DFT results

* wurtzite gallium monophosphide (P63mc): MACE-MPA-0 (machine-learned potential) unit cell volume (Z = 2) 83.96 Å³
* SnHfS4 (Cm): rVV10 volume of the conventional unit cell 280.6 Å³, number of atoms in the cell 12
* Al4B4Sb5As3 (P3m1): WC volume of the unit cell 343.5 Å³, number of formula units Z 1
* Bi2Cr4O9F2 (C2/m): PBE+U unit cell volume 414.5 Å³, number of atoms in the cell 34